{"compound": "MgTlInCl4", "space_group": "Cm", "method": "DFT-LDA", "remark": "doubtful: it includes the strain energy of another functional's geometry", "formation energy [eV/atom]": -1.42}
{"compound": "K2CaCdSb2", "space_group": "Pmc21", "method": "r²SCAN+rVV10", "formation energy [eV/atom]": -0.75}
{"compound": "MoSi2-type Ti2Zn", "space_group": "I4/mmm", "method": "HSE06 hybrid DFT", "formation energy [eV/atom]": -0.17}
{"compound": "ZnLi₂Br₃Cl", "space_group": "Cm, monoclinic", "method": "r2SCAN meta-GGA", "formation energy [eV/atom]": -1.60}